DFT results

orthorhombic Ba3Fe3O8 [Amm2, no. 38]
functional: r2SCAN+U
Fe–O nearest-neighbor distance: 1.84 angstrom
Ba–O nearest-neighbor distance: 2.73 angstrom

monoclinic Y3Mg3Ni2 [C2/m, no. 12]
functional: r²SCAN
volume per atom: 23 Å³ per atom

tetragonal Ga4GeSb2Te [I-42m, no. 121]
functional: the study of doping limits (r2SCAN, against HSE06's band edges)
n-type doping limit below the conduction band minimum: 0.46 eV
lowest Fermi level attainable by p-type doping, referenced to the VBM: -0.05 eV
larger of the doping-limit offsets E_C − E_lim(n) and E_lim(p) − E_V: 0.46 eV

Al0.375Ga0.625As0.4375P0.5625/In0.1875Al0.8125As0.875P0.125, pseudomorphic on GaAs(001)
functional: HSE06+SOC
CBM of In0.1875Al0.8125As0.875P0.125 relative to Al0.375Ga0.625As0.4375P0.5625: -0.013 eV
VBM of Al0.375Ga0.625As0.4375P0.5625 relative to In0.1875Al0.8125As0.875P0.125: 0.066 eV
calculated energy gap of Al0.375Ga0.625As0.4375P0.5625: 1.834 eV
calculated energy gap of In0.1875Al0.8125As0.875P0.125: 1.887 eV

zinc-blende BePo [F-43m]
functional: r2SCAN+rVV10
E_form: -0.1 eV atom⁻¹

trigonal In2Al4N3As3 [P3m1, no. 156]
functional: GGA-PBEsol
volume per atom: 18 Å³ per atom

monoclinic Ni(H2PO2)2·6H2O [C2/c, no. 15]
functional: r2SCAN+rVV10
energy above the convex hull: 49 meV per atom
cohesive energy (E_coh): 3.79 eV atom⁻¹
crystallographic density D_x: 1.99 g/cc
lab value: Ni(H2PO2)2(H2O)6 (phase not stated): density 1.82 g/cm³ (293 K)

rhombohedral Mg3Pd2Ga7 [R-3m, no. 166]
functional: r²SCAN
average atomic basin volume of magnesium from Bader analysis: 7.3 Å³
average atomic basin volume of palladium from Bader analysis: 21.7 Å³
average atomic basin volume of gallium from Bader analysis: 20.5 Å³

monoclinic Ta5Ru [C2/m, no. 12]
functional: GGA-PBEsol
volume per atom: 17 Å³ per atom

monoclinic TiO2 [C2/m, no. 12], keeping the HfO2 lattice
functional: GGA-PBEsol
remark: without LO-TO splitting
ω_max(Γ): 653 cm^-1
lab value: unstrained TiO2 (rutile, P42/mnm): highest zone-centre phonon 826 cm⁻¹ (B2g, highest Raman-active mode)

rhombohedral CdHfN2 [R-3m, no. 166], keeping the MgHfN2 lattice
functional: SevenNet-l3i5 (machine-learned potential)
lowest zone-centre optic mode frequency (negative when imaginary): 98.99 cm^-1

rhombohedral Zn2CrV3O8 [R-3, no. 148]
functional: r2SCAN+U
15 component of the elastic stiffness tensor in Voigt notation: 0.6 GPa

C14 TiCr2 [P63/mmc]
functional: r²SCAN
unit cell dimension a: 4.856 angstrom
unit cell dimension c: 7.783 angstrom
crystallographic density D_x: 6.345 g/cc
average nearest-neighbor distance: 2.519 angstrom
lab value: a = 4.932, c = 7.961 Å (γ2, hexagonal high-temperature form, X-ray diffraction)

tetragonal MnGaAlSe4 [I-4, no. 82], for T = 600 K
functional: r2SCAN+rVV10
lattice thermal conductivity: 2.9 W m-1 K-1
isotope-pure lattice thermal conductivity (LTC): 2.9 W m-1 K-1
phonon thermal conductivity for a grain size of 100 nm: 1.9 W m-1 K-1
lattice thermal diffusivity: 1.8 mm²/s
constant-volume heat capacity: 1.64 MJ/(m³ K)
anharmonic phonon linewidth as a percentage of phonon frequency (weighted by heat capacity): 2.1

monoclinic WAlO4 [C2/m, no. 12], (100) in-plane biaxial strain of +2%
functional: DD-r2SCANH
calculated E_g (direct): 2.719 eV

rhombohedral MgSe [R-3m, no. 166]
functional: HSE
calculated E_g^dir: 3.46 eV
calculated E_g^SOC: 3.33 eV
lab value: MgSe (zinc blende, F-43m): band gap 4.05 eV (300 K)

YMn2Si [R3m]
functional: r2SCAN+SOC
magnetic anisotropy constant K: 1.38 MJ/m³
magnetocrystalline energy: 0.32 meV per magnetic atom

hilgardite-type Eu2B5O9Cl, Eu-151 Moessbauer spectrometry
functional: r²SCAN
average isomer shift relative to EuF3: -14.8 mm/s

Sn2Te3 [R-3m]
functional: r2SCAN+rVV10, for the best-conducting or the mean polarisation
remark: above a zero of ε1 at 1.11 eV that is too damped to count
lowest plasmon energy (best-conducting or mean polarization): 15.64 eV

α-Al2O3 [R-3c], Ga on Al's site next to N on O's site
functional: HSE
remark: Ga_Al–N_O(+4) may not be converged; N_O(+4) may not be converged
binding energy (E_F at the VBM, > 0 is attractive): 0.13 eV

orthorhombic Ag2Au2Ga [Cmcm, no. 63]
functional: r²SCAN
N(E_F) including spin-orbit coupling: 0.32 per eV per atom

monoclinic Ag2Ga2Te3Se [C2, no. 5], Tb at the Ag position, growth conditions giving the lowest defect formation energy
functional: r2SCAN+rVV10 with HSE06 band edges
remark: further charges may be stable
defect formation energy at mid-gap: 2.73 eV

CuMg2GaSe4 [I-42m]
functional: r2SCAN+SOC
electrical conductivity per relaxation time σ/τ of the undoped material at 900 K: 0.0017 ×10¹⁸ per Ω m s

monoclinic GaAlP2 [P2/m, no. 10], (0 0 1) facet, d_slab = 19.4 Å
functional: PBEsol+D3(BJ)+SOC
surface ionization energy: 4.7 eV

MgTiSe3 [R-3], on the lattice of MgSiSe3
functional: r²SCAN
average nearest-neighbor distance: 2.538 angstrom
average distance from the Ti site to its 6 nearest neighbors: 2.534 angstrom

orthorhombic Co2Al2SiGe [Imma, no. 74]
functional: GGA-PBEsol
volume per atom: 13 Å³ per atom

tetragonal RbPrTe4 [P4/nbm, no. 125], (1 0 1) facet, Te-terminated, with Te beneath
functional: r2SCAN+rVV10
γ_surf: 0.5 J/m^2

In5P2Sb3 [Imm2]
functional: rMS-RPBEl
E_form: -0.1 eV atom⁻¹

MgMoN2 [P63/mmc]
functional: optB88-vdW
calculated E_g (direct): 1.630 eV

tetragonal La2MgCoSb [P4/mmm, no. 123]
functional: r2SCAN+rVV10
magnitude of the Mg quadrupole coupling constant: 24.5 MHz
highest ν_NQR(Mg): 7.34 MHz
electric field gradient V_zz at Co: -16.3 ×10²¹ V/m²
EFG asymmetry parameter η at the Co site: 0.00
magnitude of the Co quadrupole coupling constant: 166 MHz
highest ν_NQR(Co): 35.5 MHz

tetragonal AgCuIn2Se4 [I-42m, no. 121], n-type carriers
functional: HSE06+SOC
maximum power factor per unit relaxation time (PF/τ) at 300 K: 1.1 ×10¹⁰ W/(m K² s)
maximum power factor per unit relaxation time (PF/τ) at 600 K: 3.0 ×10¹⁰ W/(m K² s)
maximum power factor per unit relaxation time (PF/τ) at 900 K: 5.6 ×10¹⁰ W/(m K² s)

monoclinic ScTiTa2O8 [P2, no. 3]
functional: r²SCAN
E_form: -3.3 eV atom⁻¹